| Compound | Symmetry | Case | Method | Result | experimental value |
|---|---|---|---|---|---|
| PtCuAl | P4/nmm | - | r²SCAN | density 11.39 g/cm³; cohesive energy 4.95 eV/atom; states at Fermi level 0.316 per eV per atom | - |
| B2 VMn | - | - | GGA-PBE | density 7.43 g/cm³; energy above competing phases -167 meV/atom; cohesive energy 4.92 eV/atom; states at Fermi level 0.30 per eV per atom | - |
| garnet-type Na$_3$Li$_3$Cr$_2$F$_{12}$ | - | - | r2SCAN+U | density 3.05 g/cm³; energy above competing phases -9 meV/atom | density 2.99 g/cm³ (garnet, powder, experimental density, not X-ray) |
| β-LZC | - | - | r2SCAN+rVV10 | density 2.61 g/cm³; energy above competing phases -22 meV/atom; cohesive energy 4.07 eV/atom | Li2ZrCl6 (phase not stated): density 2.5 g/cm³ (298 K) |
| AlLi$_{2}$RbF$_{6}$ | R$\bar{3}$c | - | r²SCAN | density 2.89 g/cm³; cohesive energy 4.74 eV/atom | - |
| Ge2P | F-43m | - | r²SCAN | density 4.45 g/cm³; energy above competing phases 64 meV/atom; cohesive energy 3.67 eV/atom; states at Fermi level 0.25 per eV per atom | - |
| CsGaSn$_2$Te$_6$ | P1 | - | r2SCAN+rVV10 | density 5.27 g/cm³; cohesive energy 3.05 eV/atom | - |
| Tl$_2$MnF$_5$·H$_2$O | Cmcm | - | r2SCAN+U+rVV10 | density 6.33 g/cm³; energy above competing phases -18 meV/atom | - |
| NaCrPO$_4$ | P$\bar{1}$ | - | r2SCAN+U+rVV10 | density 3.43 g/cm³; energy above competing phases 81 meV/atom | - |
| Y2SnSbTe2 | P-4m2 | - | r2SCAN+rVV10 | density 6.70 g/cm³; energy above competing phases 32 meV/atom; cohesive energy 4.56 eV/atom; states at Fermi level 0.33 per eV per atom | - |
| brownmillerite-type Ca$_2$Co$_2$O$_5$ | Ima2 | - | r2SCAN+U | density 4.32 g/cm³; states at Fermi level 0.09 per eV per atom | - |
| Ti2MoIr3Ga3 | R-3c | - | GGA-PBE | density 12.09 g/cm³; energy above competing phases 24 meV/atom; cohesive energy 5.75 eV/atom; states at Fermi level 0.55 per eV per atom | - |
| MgPaF6 | I4/m | - | r²SCAN | density 4.29 g/cm³; energy above competing phases 32 meV/atom; cohesive energy 5.66 eV/atom | - |
| barium sulphate | I4$_1$/amd | - | GGA-PBE | density 3.86 g/cm³; energy above competing phases 68 meV/atom; cohesive energy 5.07 eV/atom | BaSO4 (Pnma): density 4.48 g/cm³ (298 K), cohesive energy 2929 kJ/mol, or 5.06 eV per atom (298 K, enthalpy of atomisation at 298.15 K) |
| Li$_3$RhIn$_2$ | P$\bar{6}$2m | - | r²SCAN | density 5.79 g/cm³; states at Fermi level 0.327 per eV per atom | - |
| CdUO4 | Cmmm | - | r²SCAN | density 8.05 g/cm³; energy above competing phases -56 meV/atom; cohesive energy 5.64 eV/atom | - |
| tricalcium tungstate | R3 | - | r²SCAN | density 4.99 g/cm³; cohesive energy 6.16 eV/atom | - |
| ordered Ga$_{0.25}$Sc$_{0.75}$N | R$\bar{3}$m | - | GGA-PBEsol | density 5.035 g/cm³; mean distance to the nearest neighbour 2.198 Å; lattice constant a 3.137 Å; lattice constant c 30.25 Å; mean distance from the Sc site to its 6 nearest neighbours 2.222 Å | - |
| body-centered tetragonal indium metal | - | under 4 GPa | GGA-PBEsol | density 8.028 g/cm³; change in volume -7.120 % | In (face-centred tetragonal, I4/mmm) at ambient pressure: density 7.3 g/cm³ (293.2 K) |
| CsV3SnSb4 | P6/mmm | - | r2SCAN+rVV10 | density 6.12 g/cm³; cohesive energy 3.70 eV/atom; states at Fermi level 0.36 per eV per atom | - |
| LiHBrCl | Pmn21 | - | r²SCAN | density 2.67 g/cm³; energy above competing phases 24 meV/atom; cohesive energy 2.78 eV/atom | - |
| NaPb$_6$Sn | P4/mmm | - | r2SCAN+rVV10 | density 9.84 g/cm³; energy above competing phases 19 meV/atom; cohesive energy 2.96 eV/atom; states at Fermi level 0.44 per eV per atom | - |
| LaNi2Sn2 | P21/m | no spin | r²SCAN | density 8.08 g/cm³; cohesive energy 4.53 eV/atom; states at Fermi level 0.61 per eV per atom | - |
| InHI2 | Immm | - | r²SCAN | density 5.01 g/cm³; energy above competing phases 139 meV/atom; cohesive energy 2.14 eV/atom | - |
| In$_7$IrSiO$_8$ | F$\bar{4}$3m | - | GGA-PBE | density 7.14 g/cm³; energy above competing phases -37 meV/atom; cohesive energy 4.60 eV/atom | - |
| barium diselenide | C2/c | - | r2SCAN+rVV10 | density 4.96 g/cm³; energy above competing phases 11 meV/atom; cohesive energy 4.18 eV/atom | density 4.94 g/cm³ (ThC2 type, X-ray diffraction) |
| ZnBe2Pd2S5 | I-4m2 | - | r²SCAN | density 4.42 g/cm³; energy above competing phases 29 meV/atom; cohesive energy 4.05 eV/atom | - |
| EuCN2 | R-3m | - | r²SCAN | density 4.82 g/cm³; cohesive energy 5.78 eV/atom; states at Fermi level 0.03 per eV per atom | - |
| ErAl$_3$C$_3$ | Pnma | - | r²SCAN | density 5.48 g/cm³; energy above competing phases -117 meV/atom | - |
| LaAl6 | Pm-3m | - | r²SCAN | density 2.275 g/cm³; mean distance to the nearest neighbour 2.679 Å; lattice constant a 6.033 Å; mean distance from the Al site to its 5 nearest neighbours 2.540 Å | - |
| α-elemental tin | - | (001) plane strained biaxially by +3% | r²SCAN | density 5.401 g/cm³; mean distance to the nearest neighbour 2.875 Å; shortest distance from Sn to its first shell of neighbours 2.875 Å; longest distance from Sn to its first shell of neighbours 2.875 Å; strain normal to the (001) plane -2.873 % | unstrained Sn (α, Fd-3m): density 5.76 g/cm³ (293 K) |
| orthorhombic manganese germanium nitride | - | - | GGA-PBEsol | density 5.63 g/cm³ | density 5.15 g/cm³ (MgGeN2 type, orthorhombic, hydrostatic displacement in CCl4) |